crystal  space group  method  result
HfTi3N4  Pm-3m  DFT (r2SCAN)  volume of the conventional unit cell 80.90 Å³; number of atoms in the cell 8
Al3IrHf2  R-3m, no. 166  DFT (r2SCAN)  unit cell volume (hexagonal axes, Z = 3) 298.8 Å³
Cd3MgTe3S  Cm, no. 8  DFT-PBEsol  cell volume (16 atoms) 499.0 Å³
LuAgSe2  P3m1  DFT (r2SCAN)  unit cell volume (Z = 1) 102.2 Å³
InYN2  P4/mmm, no. 123  DFT-PBEsol  volume of the conventional unit cell 53.98 Å³; number of atoms in the cell 4
AgPtHf4  P4/mmm, no. 123  rMS-RPBEl  conventional cell volume (Z = 1) 118.4 Å³; volume per atom 19.74 Å³
Hf4Fe  I4/m  PET-OMat-S (machine-learned potential)  volume of the conventional unit cell 196.1 Å³; number of formula units Z 2; volume per atom 19.61 Å³
NbHf4N5  I4/m, no. 87  DFT (r2SCAN)  volume of the unit cell (Z = 2) 229.0 Å³; volume per atom 11.45 Å³